DFT results

| compound | symmetry | case | method | cubic anharmonicity of the forces at classical thermal amplitudes as a percentage of the harmonic term | 100 × τ_4ph⁻¹/τ_total⁻¹ for heat-carrying modes | percentage contribution of tunneling to thermal conductivity |
|---|---|---|---|---|---|---|
| AlSnO3 | P-31m | 300 K | DFT-r2SCAN | 14 | 3 | 1 |